DFT results

Task: estimate the r2SCAN with spin–orbit coupling result for hole transport in ZnSb2F8 in No. 12.
Answer: highest power factor over relaxation time (300 K) 25 ×10¹⁰ W/(m K² s), highest power factor over relaxation time (600 K) 36 ×10¹⁰ W/(m K² s) and highest power factor over relaxation time (900 K) 40 ×10¹⁰ W/(m K² s)

Q: What does r2SCAN give for Zr2Cr3Fe in No. 38?
A: The mean Bader charge (Zr) is 1.17 e, the mean Bader charge (Cr) is -0.47 e and the mean Bader charge (Fe) is -0.93 e.

Q: What does r2SCAN+rVV10 give for BaAu2SnSe3S in P1?
A: The isochoric specific heat at 298 K is 0.208 J/(g K).

Q: What does r2SCAN+rVV10 give for the (110) surface of Ti2Fe in I4/mmm (8.3 Å film)?
A: The surface energy is 2.35 J/m2.

Q: What does r2SCAN give for NaSrBiO3 in No. 11?
A: The electron mass (along b) is 0.44 m_e, the electron mass (at 5° from the normal to the ab plane) is 1.2 m_e and the electron mass (at 5° from a) is 8.3 m_e.

Q: What does r2SCAN give for TmNiBi in No. 216?
A: The mean electronic permittivity is 20.13.

Q: What does DD-r2SCANH give for ScOI in No. 12?
A: The calculated smallest direct gap is 4.054 eV.

Task: estimate the r2SCAN+rVV10 result for MoGa6Al7Sb6As7S in R3.
Answer: volume 25.3 Å³/atom

Task: estimate the r2SCAN with spin–orbit coupling result for Ag2SeO4 in No. 70 (remark: The undoped crystal's own electrons and holes change the coefficient by 10 μV/K or more up to 10¹⁸ per cm³ at 600 K and up to 10¹⁹ at 900 K, and the second set's often at heavier doping and lower temperature too. Those values, of which some even have their sign reversed, hang on the gap, and on giving electrons and holes the same relaxation time. r2SCAN usually makes a gap too narrow. HSE06 gives these bands a gap of 2.16 eV).
Answer: undoped conductivity over relaxation time (600 K) 0.0028 ×10¹⁸ per Ω m s and undoped conductivity over relaxation time (900 K) 0.084 ×10¹⁸ per Ω m s

Task: estimate the PET-OMat-S (machine-learned potential) result for NiGa2Se4 in P-42m.
Answer: lowest optical phonon at the zone centre (negative if imaginary) 67.22 cm⁻¹

Task: estimate the r2SCAN+U result for W2O2(PO4)(P2O7) in P-1.
Answer: electron density of states mass 10 m_e, effective density of conduction states at 300 K 8.5e+20 per cm³, distance to the next conduction band of its spin 0.01 eV, distance to the conduction bottom of the other spin 0.01 eV, hole mass 4.9 m_e and hole density of states mass 5.2 m_e

Task: estimate the HSE06 result for the (101) face of Zr5Fe4Rh in No. 123 (slab thickness = 6.2 Å).
Answer: work function 3.66 eV